DFT results

ZrAl$_3$(001) deposited on AgBr(100) by r2SCAN+rVV10 => shortest nearest-neighbour distance across the interface 2.45 Å, dipole potential step across the interface 0.278 eV
FeNi$_3$(110) deposited on AgSbF$_6$(110) by r2SCAN+rVV10 => shortest nearest-neighbour distance across the interface 1.84 Å, dipole potential step across the interface -3.10 eV
hexagonal C(0001) deposited on Na$_3$OCl(100) by r2SCAN+rVV10 => shortest nearest-neighbour distance across the interface 3.17 Å, dipole potential step across the interface 0.172 eV
Fd-3m ZrMo2(100) on P-31m BaSb2O6(10-12) by r2SCAN+rVV10 => shortest nearest-neighbour distance across the interface 1.84 Å, dipole potential step across the interface -0.608 eV
cubic TaN(100) deposited on Xe(100) by r2SCAN+rVV10 => shortest nearest-neighbour distance across the interface 3.49 Å, dipole potential step across the interface 0.688 eV
RuAl(100) deposited on InGaO$_3$(11$\bar{2}$0) by r2SCAN+rVV10 => shortest nearest-neighbour distance across the interface 2.06 Å, dipole potential step across the interface 0.50 eV
Sn(110) deposited on SeO$_2$(100) by r2SCAN+rVV10 => shortest nearest-neighbour distance across the interface 2.21 Å, dipole potential step across the interface -1.47 eV
Fd-3m HfW2(111) on R-3 CrBr3(0001) by r2SCAN+rVV10 => shortest nearest-neighbour distance across the interface 2.69 Å, dipole potential step across the interface -1.87 eV
P21212 Pd7Se4(010) on Fm-3m CaS(100) by r2SCAN+rVV10 => shortest nearest-neighbour distance across the interface 2.35 Å, dipole potential step across the interface 1.30 eV
Cc Ga2S3(010) on Fd-3m Si(100) by r2SCAN+rVV10 => shortest nearest-neighbour distance across the interface 2.19 Å
Pt(111) deposited on Si(111) by r2SCAN+rVV10 => shortest nearest-neighbour distance across the interface 2.30 Å, dipole potential step across the interface 0.857 eV
TaS$_3$(10$\bar{1}$) deposited on Si(111) by r2SCAN+rVV10 => shortest nearest-neighbour distance across the interface 2.18 Å